Boltzmann equation in r2SCAN+rVV10 predicts that Al2W3(PO4)2S6 [P321] (temperature: 300) has an average lattice thermal conductivity at 300 K (r2SCAN+rVV10) of 21.3 W m⁻¹ K⁻¹, a lattice thermal conductivity along the least conductive direction at 300 K (BTE, r2SCAN) of 0.86 W m⁻¹ K⁻¹, a κL anisotropy (max/min) at 300 K from the r²SCAN phonon BTE of 36.77, a r2SCAN BTE mode-averaged phonon linewidth normalized by frequency at 300 K of 1.40 % and a ratio of coherence conductivity κc to total lattice thermal conductivity κL at 300 K (BTE with the r2SCAN functional) of 2.59 %.